DFT results

## Cd2SiO4 (space group C2/m)
DFT (r2SCAN) results
volume of the conventional unit cell (14 atoms): 151.1 Å³

## Sc₂GeHfO₇ (space group Cm, #8)
MACE-MPA-0 (machine-learned potential) results
volume of the conventional unit cell: 305.7 Å³
number of formula units Z: 2
volume per atom: 13.90 Å³